Computed values

At the DFT-PBEsol level, Mg3Zr2 [R-3m] shows a minimum optical phonon frequency ω_min at the Γ point (imaginary modes negative) of 63.98 1/cm. At the MACE-MPA-0 (machine-learned potential) level, tetragonal LuMn₂Si₂ [I4/mmm] shows a minimum optical phonon frequency ω_min at the Γ point (imaginary modes negative) of 113.2 1/cm. At the hybrid DFT (HSE06) level, orthorhombic Hf₂AlN [Immm] shows a minimum optical phonon frequency ω_min at the Γ point (imaginary modes negative) of 119.3 1/cm. At the PET-OMat-S (machine-learned potential) level, monoclinic Mg₂CoZn₂Hg [C2/m] shows a minimum optical phonon frequency ω_min at the Γ point (imaginary modes negative) of 36.44 1/cm. According to DFT-PBEsol, KHBrI [Pm] has a minimum optical phonon frequency ω_min at the Γ point (imaginary modes negative) of 36.37 1/cm, a mean clamped-ion dielectric constant of 2.849 and a static refractive index n(0) averaged over directions of 1.688. According to r²SCAN+D3(BJ), BiSb3P4Se4 [P1] has a minimum optical phonon frequency ω_min at the Γ point (imaginary modes negative) of 29.02 1/cm. At the DFT (r2SCAN) level, cubic Mg₆GeO₈ [Fm-3m] ((001)-plane biaxial strain: -1.5%) shows a minimum optical phonon frequency ω_min at the Γ point (imaginary modes negative) of 217.0 1/cm, a Tr(κL)/3 at 300 K of 18.02 W m-1 K-1, a κL perpendicular to c at 300 K of 18.75 W m-1 K-1, a c-axis lattice thermal conductivity at 300 K of 16.57 W m-1 K-1 and a lattice thermal conductivity (κxx + κyy + κzz)/3 at 300 K with one isotope per element of 18.62 W m-1 K-1. At the DFT (r2SCAN) level, HfS2 [Pca21] shows a minimum optical phonon frequency ω_min at the Γ point (imaginary modes negative) of 70.78 1/cm. According to r²SCAN+rVV10, trigonal HfSnSSe₃ [P3m1] (under an applied pressure of 1.5 GPa) has a minimum optical phonon frequency ω_min at the Γ point (imaginary modes negative) of 25.88 1/cm. At the DFT (LDA) level, orthorhombic SiH₃I [Pmn2₁] (under an applied pressure of 3 GPa) shows a minimum optical phonon frequency ω_min at the Γ point (imaginary modes negative) of 64.01 1/cm. According to MACE-MPA-0+D3(BJ) (machine-learned potential), orthorhombic HgI₂ [Cmc2₁] (under an applied pressure of 1 GPa) has a minimum optical phonon frequency ω_min at the Γ point (imaginary modes negative) of 16.31 1/cm. At the DFT-PBEsol level, rhombohedral B₃AlPSb₃ [R3m] shows a minimum optical phonon frequency ω_min at the Γ point (imaginary modes negative) of 42.65 1/cm.